aluminium antimonate [Cmmm], at a temperature of 300 K by DFT (r2SCAN) => lattice thermal conductivity 45 W/(m K), isotopically pure lattice thermal conductivity 45 W/(m K), lattice thermal conductivity in 100 nm grains 23 W/(m K), lattice thermal diffusivity 16 mm²/s, isochoric heat capacity 2.77 MJ/(m³ K), heat capacity weighted anharmonic linewidth percent of frequency 0.76
K₃Sm₂ErO₆ [C2/m] by hybrid DFT (HSE06) (remark: 4f levels left out) => calculated band gap 5.36 eV
Ca7H12Cl2 [P-6] by DFT (r2SCAN) => rms displacement along one axis at 298 K (Ca) 0.090 Å, rms displacement along one axis at 298 K (H) 0.154 Å, rms displacement along one axis at 298 K (Cl) 0.099 Å
GaPSe₃S [P1] by r²SCAN+rVV10 and r²SCAN (remark: signs depend on the cell's orientation) => piezoelectric stress coefficient (e21) 0.03 C/m², piezoelectric stress coefficient (e22) -0.02 C/m², piezoelectric stress coefficient (e23) 0.01 C/m², piezoelectric stress coefficient (e24) 0.01 C/m², piezoelectric stress coefficient (e25) -0.08 C/m², piezoelectric stress coefficient (e26) 0.00 C/m²
V₄P₃ [Cmcm] by DFT (r2SCAN) => net moment 0.00 μB/atom
AgCu₂PTe₄ [P1] by DFT-PBEsol => volume 26.0 Å³/atom
Rb₄La₃NpSe₈ [R3̄m] by r²SCAN+rVV10 => mean Bader basin volume (Rb) 29.0 Å³, mean Bader basin volume (La) 22.4 Å³, mean Bader basin volume (Np) 22.9 Å³, mean Bader basin volume (Se) 40.7 Å³
Pb₆CdSTe₆ [R3m], under biaxial strain of +1.5% in the (0001) plane by hybrid DFT (HSE06) => lowest optical phonon at the zone centre (negative if imaginary) -30.46 cm⁻¹
RbTl₂AuO₂ [Pnnm] by hybrid DFT (HSE06) => calculated least direct gap 1.41 eV, calculated band gap with spin-orbit coupling 1.06 eV, calculated least direct gap with spin-orbit coupling 1.30 eV
SiNbLaOx glass (Si:Nb:La = 68:27:5) by r²SCAN+rVV10 (remark: a learned potential made the glass; the cells have voids) => harmonic heat capacity (100 K) 0.234 J/(g K), harmonic heat capacity (150 K) 0.351 J/(g K), harmonic heat capacity (200 K) 0.446 J/(g K), harmonic heat capacity (250 K) 0.524 J/(g K), harmonic heat capacity (300 K) 0.588 J/(g K), harmonic heat capacity (400 K) 0.682 J/(g K)
MgGeAs₂(100) on an AlInP₂(001) [zincblende (100)] substrate, fit 4 by r²SCAN+rVV10 with HSE06 band edges (remark: not checked against measurements) => valence offset (film less substrate) 0.36 eV, conduction offset (film less substrate) -0.31 eV
Ba₂ZnAsN [P2₁/m] by r²SCAN+rVV10 => rms displacement along one axis at 298 K (Ba) 0.101 Å, rms displacement along one axis at 298 K (Zn) 0.100 Å, rms displacement along one axis at 298 K (As) 0.102 Å, rms displacement along one axis at 298 K (N) 0.111 Å
β-Mg₁₇Al₁₂ by DFT (r2SCAN) => bulk modulus 54 GPa
Mn₅Ga (100) surface [C2/m] by DFT (r2SCAN) => surface energy 1.55 J/m2
Hf₂Nb₄C₃As₃ [C2/c] by DFT (r2SCAN) => resistivity times mean free path along worst axis 30.6 ×10⁻¹⁶ Ω m²
La₂Ni₂Zn₃Al [Cm] by DFT (r2SCAN) => electrons per atom (filled shells, La 5d) 2.7, band centre from the Fermi level (filled shells, La 5d) -2.51 eV, electrons per atom (filled shells, La 4f) 0.2, band centre from the Fermi level (filled shells, La 4f) -1.57 eV, electrons per atom (filled shells, Ni 3d) 8.9, band centre from the Fermi level (filled shells, Ni 3d) -2.04 eV
BaCuUS₄ [P2₁/m] by hybrid DFT (HSE06) => calculated least direct gap 0.68 eV
YScAlN₃ [P3m1], +2% [0001] uniaxial strain by PET-OMat-S (machine-learned potential) => energy relative to the unstrained cell 5.322 meV/atom, uniaxial stress, positive in tension 7.406 GPa
ZnScMo3O8 [Cc] by r²SCAN+U => largest spin moment within a sphere 1.64 μB, best other order less best altermagnet -0.3 meV per magnetic atom
NbVW₁₄ [Cmmm] by DFT (r2SCAN) => electrons per atom (filled shells, Nb 4d) 4.3, band centre from the Fermi level (filled shells, Nb 4d) -2.72 eV, electrons per atom (filled shells, V 3d) 3.8, band centre from the Fermi level (filled shells, V 3d) -1.87 eV, electrons per atom (filled shells, W 5d) 4.9, band centre from the Fermi level (filled shells, W 5d) -3.01 eV
LiCo(SO4)(OH) [P21/c] by r²SCAN+U => energy above hull 0.0 meV/atom, density 3.31 g/cm³
Sc₄Ni₃ [C2/m] by DFT (r2SCAN) => wavelength (dip in reflectance) 450 nm, reflectance (dip in reflectance) 44 %
Ba₂GaTaO₆ [Fm3̄m] by vdW-DF-C09 => volume 13.1 Å³/atom
Si₃N₄ glass, B interstitial by hybrid DFT (HSE06) (remark: this method failed its lab check in oxides; a learned potential made the glass) => standard deviation over sites of the transition level above valence band (+3/+2) 0.79 eV, standard deviation over sites of the transition level above valence band (+2/+1) 0.48 eV, standard deviation over sites of the transition level above valence band (+3/+1) 0.58 eV
Pu3PtIn3Ge2 [P-62m] by DFT (r2SCAN) => energy of formation -0.70 eV/atom
YSb(100)/SrTiN₂(001) stack by r²SCAN+rVV10 (remark: this method failed a lab check: work of separation) => work of separation 0.50 J/m²
Ra₂Mn(OH)₆ [P2₁/c] by r²SCAN+U => electron density of states mass 0.37 m_e, effective density of conduction states at 300 K 5.7e+18 per cm³, distance to the next conduction band of its spin 1.72 eV, hole mass 20 m_e, hole density of states mass 12 m_e, effective density of valence states at 300 K 1e+21 per cm³
AgCd2InSe4 [I-42m] by r²SCAN and r²SCAN+rVV10 => electronic permittivity 7.33, ionic permittivity 3.13, refractive index 2.71, birefringence 0.003, reflectance below the gap 0.212, electronic polarisability 36.3 Å³ per formula unit
SnAs₄Te₇ [P3̄m1] by r²SCAN+rVV10 (remark: has imaginary modes) => most imaginary phonon frequency -40 cm-1
LaRhBi₃ [Pbcm] by r²SCAN+rVV10 => mean Bader charge (La) 1.43 e, mean Bader charge (Rh) -0.54 e, mean Bader charge (Bi) -0.30 e
CuMg₃Cl₈ [C2/m] by hybrid DFT (HSE06) => calculated band gap 2.76 eV
LaNiSiN [P4/nmm] by DFT (r2SCAN) (remark: metallic, and in good metals electrons carry most of the heat) => electronic thermal conductivity by Wiedemann Franz at 300 K 35 W/(m K), bulk over shear modulus 2.04, longitudinal sound speed 6.12 km/s, transverse sound speed 3.33 km/s, mean sound speed 3.72 km/s, Debye temperature 446 K, minimum lattice thermal conductivity 1.2 W/(m K)